trigonal B₂Al₄N₅P (#156) by GGA-PBEsol -> formation energy per atom -0.79 eV/atom
(001)-oriented monoclinic CrRh₂Se₄ surface (#12), a half-occupied layer of Se termination above a half-occupied layer of Cr, a half-occupied layer of Se and Rh by r²SCAN -> surface energy σ 0.73 J/m^2
La7Ta3W4O30 (P-1) by HSE06 -> formation energy per atom -3.05 eV/atom
orthorhombic TaNbMnB₄ (#44) by r²SCAN -> (ρλ)_max (worst transport axis) 21.9 ×10⁻¹⁶ Ω m², spin polarization of the current -35 %